Computed values

Formula, Symmetry, Method, Result, experiment
Al1 Au2 U1, "Pnma, orthorhombic", r²SCAN, E above hull 44 meV atom⁻¹; atomisation energy per atom 4.45 eV per atom; DOS(EF) 0.66 per eV per atom; unenhanced Sommerfeld coefficient γ 6.24 mJ/(mol K²); ρ 13.24 g/cm^3; formation energy with SOC -0.491 eV per atom, "Sommerfeld coefficient = 102 mJ/(mol K²) (YPd2Si type, low-temperature C/T, lowest T or extrapolated to 0 K)"
Bi2 Sb2 Sc5, "Cmce, orthorhombic", r²SCAN, E above hull 37 meV atom⁻¹; atomisation energy per atom 4.21 eV per atom; DOS(EF) 0.44 per eV per atom; unenhanced Sommerfeld coefficient γ 9.27 mJ/(mol K²); ρ 6.58 g/cm^3; formation energy with SOC -0.883 eV per atom, -
Fe1 Mn1 Ti2, "Fm-3m, cubic", r²SCAN, E above hull 24 meV atom⁻¹; atomisation energy per atom 4.47 eV per atom; DOS(EF) 1.01 per eV per atom; unenhanced Sommerfeld coefficient γ 9.52 mJ/(mol K²); ρ 6.09 g/cm^3, -
Au3 Ni1 Y4, "Pmm2, orthorhombic", r²SCAN, E above hull 13 meV atom⁻¹; atomisation energy per atom 4.72 eV per atom; DOS(EF) 0.63 per eV per atom; unenhanced Sommerfeld coefficient γ 11.84 mJ/(mol K²); ρ 9.10 g/cm^3; formation energy with SOC -0.830 eV per atom, -
Ba2 S5 Sb1 Sn1, "Cmc21, orthorhombic", r2SCAN+rVV10, E above hull 58 meV atom⁻¹; atomisation energy per atom 4.24 eV per atom; DOS(EF) 0.20 per eV per atom; unenhanced Sommerfeld coefficient γ 4.23 mJ/(mol K²); ρ 4.58 g/cm^3; formation energy with SOC -1.340 eV per atom, -
ScIr2Sn2, Pmmn, r²SCAN, E above hull 24 meV atom⁻¹; atomisation energy per atom 5.61 eV per atom; DOS(EF) 0.27 per eV per atom; unenhanced Sommerfeld coefficient γ 3.20 mJ/(mol K²); ρ 11.47 g/cm^3; formation energy with SOC -0.634 eV per atom, -
Co2Rh4Ir5, C2/m, r²SCAN, E above hull 43 meV atom⁻¹; atomisation energy per atom 6.06 eV per atom; DOS(EF) 1.06 per eV per atom; unenhanced Sommerfeld coefficient γ 27.4 mJ/(mol K²); ρ 16.61 g/cm^3; formation energy with SOC 0.008 eV per atom, -
Ca1 Co4 Ga2 Y2, "C2/m, monoclinic", r²SCAN, E above hull 82 meV atom⁻¹; atomisation energy per atom 4.16 eV per atom; DOS(EF) 0.33 per eV per atom; unenhanced Sommerfeld coefficient γ 7.11 mJ/(mol K²); ρ 5.91 g/cm^3, -
Ag1 Ca1 Si2, "Pnma, orthorhombic", r²SCAN, E above hull 50 meV atom⁻¹; atomisation energy per atom 3.91 eV per atom; DOS(EF) 0.28 per eV per atom; unenhanced Sommerfeld coefficient γ 2.60 mJ/(mol K²); ρ 4.23 g/cm^3, -
ordered TiIn0.8Al0.2, "P4/mmm, tetragonal", r²SCAN, E above hull 5 meV atom⁻¹; atomisation energy per atom 3.96 eV per atom; DOS(EF) 0.59 per eV per atom; unenhanced Sommerfeld coefficient γ 2.78 mJ/(mol K²); ρ 6.50 g/cm^3, -
TiTa2Ir9, P4/mmm, r²SCAN, E above hull 0.0 meV atom⁻¹; atomisation energy per atom 7.83 eV per atom; DOS(EF) 0.41 per eV per atom; unenhanced Sommerfeld coefficient γ 11.5 mJ/(mol K²); ρ 20.23 g/cm^3; formation energy with SOC -0.764 eV per atom, -
Sr3Mg3Al8, Immm, r²SCAN, E above hull 12 meV atom⁻¹; atomisation energy per atom 3.02 eV per atom; DOS(EF) 0.28 per eV per atom; unenhanced Sommerfeld coefficient γ 9.1 mJ/(mol K²); ρ 2.78 g/cm^3, -